Computed values

- LaScS2 (R-3m): SevenNet-l3i5 (machine-learned potential) wavenumber of the lowest-lying optical phonon at the Brillouin zone centre (negative if imaginary) 112.8 cm⁻¹
- Ag4C2S5O (P1): HSEsol computed E_g 1.43 eV
- AsP (P21/m), sheet, 2 layers: rVV10 cleaving energy 0.38 J/m^2
- NbPbRbO4 (P2_1/m): DFT-r2SCAN closest Nb–O contact distance 1.80 angstrom, closest Pb–O contact distance 2.23 angstrom, closest Rb–O contact distance 2.80 angstrom
- tetragonal bismuth oxytelluride (101) grown on rhombohedral RbHoS2(11-20): r2SCAN+rVV10 work of separation 0.70 J/m^2, shortest nearest-neighbor distance across the interface 2.23 angstrom
- InRh4Y (F-43m): DFT-r2SCAN elastic constant C11 234 GPa, elastic constant C12 145 GPa, elastic constant C44 75.2 GPa
- PbK2P2O7 (P-1): DFT-HSE06 computed direct band gap 5.75 eV, computed band gap including spin-orbit coupling 5.26 eV, computed direct gap E_g,dir with spin-orbit coupling included 5.33 eV
- huntite-type LaFe3B4O12: r2SCAN+U La 5d electron count per atom (filled states) 1.1, occupied La 5d band center relative to the valence band maximum -3.40 eV, La 4f electron count per atom (filled states) 0.2, occupied La 4f band center relative to the valence band maximum -2.41 eV, Fe 3d electron count per atom (filled states) 5.6, occupied Fe 3d band center relative to the valence band maximum -5.93 eV